AcAlNpO6 [P312]
functional: DFT (r2SCAN)
magnetisation: 0.089 T

monoclinic Pt2SnBi2 [P2_1/m, #11]
functional: r2SCAN+rVV10
plasma frequency: 4.18 eV
rms Fermi velocity: 6.70 ×10⁵ m/s
resistivity times mean free path: 19.7 ×10⁻¹⁶ Ω m²
lowest plasma frequency: 3.20 eV
highest plasma frequency: 5.28 eV
resistivity times mean free path along best axis: 12.5 ×10⁻¹⁶ Ω m²

triclinic SrCaCr(PO4)2 [P-1, #2]
functional: r2SCAN+U
magnetic moment: 0.0 μB per atom

Ba2PbAsP [P21/m]
functional: r2SCAN+rVV10
energy above hull: 59 meV/atom
cohesive energy: 3.82 eV/atom
density: 5.36 g/cm³
formation energy with spin-orbit coupling: -0.972 eV/atom

rhombohedral Sc2CBr2 [R-3m, #166]
functional: DEVSIM, from AMSET on HSE06's bands
on-current of the n-type transistor: 487 μA/μm

rhombohedral TlDyS2 [R-3m, #166]
functional: r2SCAN+rVV10
shear modulus: 31 GPa
Young's modulus: 77 GPa

tetragonal Zn2GeS4 [I-42m, #121]
functional: DFT (r2SCAN)
rms displacement at 298 K (Zn, c): 0.111 Å
rms displacement at 298 K (Zn, perpendicular to c): 0.105 Å
rms displacement at 298 K (Ge, c): 0.084 Å
rms displacement at 298 K (Ge, perpendicular to c): 0.094 Å
rms displacement at 298 K (S, c): 0.102 Å
rms displacement at 298 K (S, perpendicular to c): 0.097 Å

cubic Sr8N4S [F-43m, #216]
functional: r2SCAN+rVV10
volume: 27 Å³ per atom

orthorhombic CsSr2GaO4 [Cmcm, #63]
functional: DFT (r2SCAN)
electron effective mass: 0.46 electron masses

In2O3 [Ia-3], Zn migration by the vacancy mechanism, bixbyite, on In's site, paired with a vacancy of In, charge -4
functional: hybrid DFT (HSE06)
remark: The guest and the vacancy have formal charges of one sign, so they may repel, and be kept together only by the definition
migration barrier (in all three dimensions): 1.94 eV
top of the highest hop in which the guest moves: 1.45 eV

orthorhombic PdRuO4 [Cmmm, #65]
functional: DFT (r2SCAN)
Neel temperature: 252 K
mean field temperature: 429 K
magnon bandwidth: 146 meV
fastest magnon speed: 61 km/s
slowest magnon speed: 21 km/s

tetragonal CoMnGaCrN4 [P4/nmm, #129]
functional: DFT (r2SCAN)
formation energy: -0.3 eV per atom